First-principles data

formula & space group & theory & m*$_{DOS}$ (electrons) [m₀] & conduction-band effective DOS at 300 K [cm^-3] & energy difference between the first and second conduction bands [eV] & hole mass [m₀] & valence-band density-of-states effective mass [m₀] & N$_{V}$ (300 K) [cm^-3] \\
\hline
Ca(O$_{2}$)Br & C2/m & r2SCAN & 4.6 & 2.5e+20 & 4.53 & 2.3 & 8.5 & 6.3e+20 \\